With DFT-r2SCAN, we obtain for Lu$_{17}$MnAl$_{6}$O$_{36}$ [P1] (remark: the magnetic order is undecided) a magnetic moment of 4.00 μB/formula unit.
With r2SCAN+rVV10, we obtain for YMoSe$_{3}$ [Pnma] a total magnetic moment per formula unit of 0.00 μB.